Calculated properties

compound & symmetry & system & theory & remark & result \\
\hline
orthorhombic ZnAu₃Y₃Mg₂ & Amm2 & (010) facet, 6.5 Å thick & r2SCAN & - & mean distance to the nearest neighbour 2.793 Å; distance between the film's outermost nuclei 4.802 Å; shortest distance between two atoms 2.712 Å \\
rhombohedral InY₃Te₆ & R3 & - & r2SCAN & - & shear modulus 15 GPa; Young's modulus 42 GPa \\
tetragonal SnRu₂Y₃ & P4/mmm & - & r2SCAN & - & calculated band gap with spin-orbit coupling 0.00 eV \\
tetragonal PtCaSi₃ & I4mm & - & r2SCAN & - & wavelength (dip in reflectance) 520 nm; reflectance (dip in reflectance) 44 % \\
monoclinic WVYNaO₆ & P2₁ & - & r2SCAN+U & - & density 6.36 g/cm³; energy above competing phases 16 meV/atom \\
tetragonal Mg₂Ca₂GeSi & P4mm & - & HSE06 with spin–orbit coupling & - & undoped conductivity over relaxation time (a, 300 K) 0.0011 ×10¹⁸ per Ω m s; undoped conductivity over relaxation time (a, 600 K) 0.24 ×10¹⁸ per Ω m s; undoped conductivity over relaxation time (a, 900 K) 1.8 ×10¹⁸ per Ω m s; undoped conductivity over relaxation time (c, 300 K) 0.00028 ×10¹⁸ per Ω m s; undoped conductivity over relaxation time (c, 600 K) 0.068 ×10¹⁸ per Ω m s; undoped conductivity over relaxation time (c, 900 K) 0.56 ×10¹⁸ per Ω m s \\
monoclinic SbSeCl & C2/m & +3% (100) biaxial strain & HISS+SOC & - & calculated band gap 1.54 eV \\
full-Heusler SnFeCo₂ & - & (110) facet & r2SCAN & - & work function 4.62 eV \\
monoclinic N₂H₈S₅ & P2₁/c & - & r2SCAN+rVV10 shifted to the HSE06 gap & - & refractive index at long wavelengths 2.07; electronic permittivity 4.29; refractive index at 589 nm 2.17; birefringence at long wavelengths 0.186; birefringence at 589 nm 0.243; Abbe number 13 \\
Hf5Ga2N3 & R-3m & - & SOGGA & - & density of states within about 0.2 eV of the Fermi level 0.320 states/eV per atom \\
tetragonal Al₃Pt₄MgCa₂ & P4̄m2 & - & r2SCAN & - & elastic constant (C11) 131 GPa; elastic constant (C12) 82.5 GPa; elastic constant (C13) 101 GPa; elastic constant (C33) 151 GPa; elastic constant (C44) 39.5 GPa; elastic constant (C66) 34.8 GPa \\
tetragonal Zn₃Au₂Ni & P4/mmm & - & HSE06 & - & lowest optical phonon at the zone centre (negative if imaginary) 53.47 cm⁻¹ \\
rhombohedral ZnNa₂GeBr₆ & R3 & - & r2SCAN+rVV10 & - & field gradient Vzz (Zn) 13.7 ×10²¹ V/m²; field gradient's asymmetry (Zn) 0.00; quadrupole coupling size (Zn) 40.3 MHz; highest NQR line (Zn) 12.1 MHz; field gradient Vzz (Ge) -3.34 ×10²¹ V/m²; field gradient's asymmetry (Ge) 0.00 \\
orthorhombic Al₃HfSc₂ & Imma & - & r2SCAN & - & nearest neighbours (Hf–Al) 2.95 Å; nearest neighbours (Sc–Al) 2.98 Å \\
BaRhO3 & R-3m & - & r2SCAN & - & net magnetic moment 0.20 μB/atom \\
α-As₂Te₃ & - & - & rVV10 & - & lowest optical phonon at the zone centre (negative if imaginary) 38.27 cm⁻¹ \\
cubic SnK₈Sb₄ & Fd3̄m & for T = 300 K & r2SCAN+rVV10 & - & cubic forces at classical thermal displacements percent of harmonic 26; four phonon percent of heat carrying phonons scattering 7; tunnelling percent of conductivity 17 \\
tetragonal GaAg₆Mg₂ & P4₂/mnm & - & r2SCAN & - & formation energy -0.11 eV/atom \\
hexagonal Ga₂CrSc₆ & P6̄2m & - & r2SCAN & - & nearest neighbours (Sc–Cr) 2.77 Å; nearest neighbours (Sc–Ga) 2.92 Å \\
Zn4SeS3 & R3m & - & HSE06 & - & calculated least direct gap 2.73 eV; calculated band gap with spin-orbit coupling 2.60 eV; calculated least direct gap with spin-orbit coupling 2.60 eV \\
tetragonal SnAg₃Ba₂Sb₄ & P4̄m2 & - & r2SCAN+rVV10 & - & formation energy -0.52 eV/atom \\
cubic Ni₅Co & F4̄3m & double counting: fixed, bands: r2scan, kelvin: 600 & r2SCAN+DMFT at 600 K with a fixed double counting & - & magnetic ions' share of the states at the poorer edge of the gap by DMFT, taken as 0 if there is no gap or a wide band sets it 0.00 % \\
BaS3O9 & P21 & holes & r2SCAN with spin–orbit coupling & The holes are so heavy that they may hop rather than move in bands, which the calculation assumes & Seebeck coefficient at 300 K (doping 1e+18 per cm³) 792 μV/K; Seebeck coefficient at 300 K (doping 1e+19 per cm³) 593 μV/K; Seebeck coefficient at 300 K (doping 1e+20 per cm³) 394 μV/K; Seebeck coefficient at 300 K (doping 1e+21 per cm³) 191 μV/K \\
monoclinic Rb₄CsP₄ & C2/m & - & r2SCAN+rVV10 & - & electron density of states mass 1.6 m_e; effective density of conduction states at 300 K 5.2e+19 per cm³; distance to the next conduction band of its spin 1.11 eV; hole mass 1.6 m_e; hole density of states mass 2.8 m_e; effective density of valence states at 300 K 1.2e+20 per cm³ \\